We ran r2SCAN shifted to the HSE06 gap on CsN3O4S2 [P21/c] and found that its onset of direct absorption at 1 per μm is 4.03 eV, its calculated onset above band gap is 0.06 eV, its onset of direct absorption at 10 per μm is 4.03 eV, its direct absorption at 589 nm is 0.00 per μm and its efficiency of an ideal solar cell 0.5 μm thick by direct absorption is 0.0 %.